First-principles data

HfZr2TiO8 (space group Cmm2) by MACE-MPA-0 (machine-learned potential) => cell volume 300.2 Å³, number of atoms in the cell 24, volume per atom 12.51 Å³
K2HgSe2 (space group Ibam) by r2SCAN+rVV10 => cell volume 637.6 Å³, number of atoms in the cell 20
CoSi2 (space group P4/mmm) by PET-OMat-S (machine-learned potential) => cell volume 38.09 Å³, number of formula units Z 1
MnS2 (manganese disulphide) (space group R-3m) by rVV10 => cell volume (hexagonal axes, Z = 3) 168.2 Å³